1. Sn(IO3)4 (P-1): r2SCAN+rVV10 unit cell volume (Z = 1) 260.9 Å³
2. In2GaAs2Sb (Imm2): MACE-MPA-0 (machine-learned potential) conventional cell volume (12 atoms) 357.7 Å³
3. LaPdAgGa2 (I-4m2): GGA-PBEsol unit cell volume (Z = 2) 197.8 Å³
4. MgNi2Sb (Fm-3m): optB88-vdW cell volume V (16 atoms) 236.4 Å³
5. NaLiBe3O4 (P-6m2): r2SCAN+rVV10 volume of the unit cell (9 atoms) 110.4 Å³
6. W2Cu3Zn (P4/mmm): GGA-PBEsol unit-cell volume 78.65 Å³, number of atoms in the cell 6
7. yttrium(III) sulfide (Y2S3) (P-3m1): SevenNet-0 (machine-learned potential) unit-cell volume 117.5 Å³, number of atoms in the cell 5
8. K23Tl(CN2)12 (Cm): r²SCAN unit-cell volume (120 atoms) 2158 Å³
9. (H3O)Fe2O(AsF6)4F (Pmc21): r2SCAN+U+rVV10 cell volume 861.8 Å³, number of atoms in the cell 72
10. rock-salt gadolinium phosphide: PET-OMat-S (machine-learned potential) unit-cell volume (8 atoms) 189.1 Å³
11. CBr2OS (P21/c): r2SCAN+D3(BJ) cell volume V 480.1 Å³, number of atoms in the cell 20
12. CaNiCl5 (C2/c): PET-OMat-S (machine-learned potential) volume of the conventional unit cell (Z = 4) 668.4 Å³, volume per atom 23.87 Å³
13. Pb2GaNbO6 (Amm2): AM05 volume of the conventional unit cell 255.2 Å³, number of formula units Z 2
14. ZrNbAs (I4/mmm): PET-OMAD-S (machine-learned potential) volume of the unit cell (Z = 4) 215.3 Å³, volume per atom 17.94 Å³
15. Ba2Zn2Ge (C2/m): r²SCAN unit cell volume 619.8 Å³, number of atoms in the cell 20
16. CuPt-type InGaAs2: r2SCAN+rVV10 unit cell volume (hexagonal axes) 303.5 Å³, number of formula units Z 3
17. Hg4SrAs2 (R-3m): PET-OMAD-S (machine-learned potential) conventional cell volume (hexagonal axes, 21 atoms) 506.8 Å³, volume per atom 24.13 Å³
18. A15 triniobium tin (Pm-3n): r²SCAN volume of the unit cell 149.0 Å³, number of formula units Z 2, volume per atom 18.63 Å³
19. Pb2AlNbO6 (Fm-3m): r²SCAN unit cell volume (40 atoms) 482.9 Å³
20. MgCoGe2 (Pnma): r²SCAN volume of the unit cell (Z = 4) 243.2 Å³
21. PtHgF6 (R-3): LDA+U unit cell volume (hexagonal axes, 24 atoms) 307.3 Å³
22. LiSrAs (P4/nmm): PET-OMat-S (machine-learned potential) volume of the unit cell 141.8 Å³, number of formula units Z 2, volume per atom 23.64 Å³
23. Ga4TeSeS2 (P3m1): optB88-vdW conventional cell volume (8 atoms) 200.5 Å³
24. Hf (P6/mmm): PET-OMAD-S (machine-learned potential) conventional cell volume 64.35 Å³, number of atoms in the cell 3